First-principles data

compound, symmetry, case, functional, result
BeSnP2, "I-42d, no. 122", at 300 K, r²SCAN, median mean free path of heat carriers 430 nm; κ-weighted median phonon speed 3.0 km s⁻¹; κ-weighted median phonon relaxation time 140 ps
CaNpRh5P2, P4/mmm, -, r²SCAN, computed band gap in the presence of spin-orbit coupling 0.00 eV